## Ba2GeAsP (space group P21/m)
r²SCAN+rVV10 results
mean interband ε2 from 800 to 2500 nm: 12

## Cs8Au4HCl3 (space group R-3m)
r²SCAN+rVV10 results
mean Bader basin volume (Cs): 40.4 Å³
mean Bader basin volume (Au): 50.2 Å³
mean Bader basin volume (H): 25.3 Å³
mean Bader basin volume (Cl): 39.0 Å³

## RbAgThTe3 (space group Cmcm)
r²SCAN+rVV10 shifted to the HSE06 gap results
calculated onset above band gap: 0.33 eV
onset of direct absorption at 10 per μm: 2.86 eV
direct absorption at 589 nm: 0.89 per μm
efficiency of an ideal solar cell 0.5 μm thick by direct absorption: 17.9 %

## YIr2Al2 (space group P4/nmm)
r2SCAN results
states at the Fermi level: 0.41 per eV per atom